formula & symmetry & method & result \\
\hline
RbPb2YF8 & Pmmm & DFT-r2SCAN & cell volume V (Z = 1) 202.7 Å³ \\
4H-gold & P63/mmc & LDA+SOC & cell volume V (4 atoms) 65.83 Å³; volume per atom 16.46 Å³ \\
CaCdH2O2F2 & Pm & DFT-r2SCAN & cell volume (Z = 1) 94.50 Å³ \\
orthorhombic lithium nickel vanadate (LiNiVO4) & Imma & PBE+U & volume of the conventional unit cell (28 atoms) 287.3 Å³ \\
beta-tin-type InSb & I-4m2 & DFT-PBEsol & unit cell volume 105.8 Å³; number of formula units Z 2 \\
tetragonal LuSr2VO6 & P4/mmm & DFT-PBEsol & cell volume 130.7 Å³; number of atoms in the cell 10 \\
monoclinic ordered Ge0.75Sn0.25 & P21/m & DFT-PBEsol & unit-cell volume (8 atoms) 205.2 Å³ \\
trigonal CaScHfN3 & P3112 & DFT-r2SCAN & conventional cell volume (18 atoms) 223.7 Å³ \\
rhombohedral InGa2Ge3 & R3m & DFT-r2SCAN & volume of the conventional unit cell (hexagonal axes) 838.8 Å³; number of atoms in the cell 36 \\
cubic ZnPd2Cu & Fm-3m & r²SCAN+SOC & conventional cell volume (16 atoms) 216.1 Å³; volume per atom 13.51 Å³ \\
MnHg3Se4 & P-43m & N12 & unit cell volume 222.7 Å³; number of atoms in the cell 8 \\
rhombohedral AgCuCl2 & R-3m & DFT-PBEsol & conventional cell volume (hexagonal axes) 212.9 Å³; number of atoms in the cell 12; volume per atom 17.74 Å³ \\
cubic VMoIrSi & F-43m & DFT-r2SCAN & volume of the unit cell (Z = 4) 215.8 Å³; volume per atom 13.49 Å³ \\
monoclinic C9H15GdO12 & Cc & r²SCAN+rVV10 & volume of the unit cell 1217 Å³; number of formula units Z 4; volume per atom 8.220 Å³ \\
tetragonal TiSnS4 & I-4 & DFT-r2SCAN & cell volume (12 atoms) 324.4 Å³; volume per atom 27.04 Å³ \\
orthorhombic Cd5ZnS4Te2 & Pmm2 & PET-OMat-S (machine-learned potential) & unit cell volume (12 atoms) 338.2 Å³ \\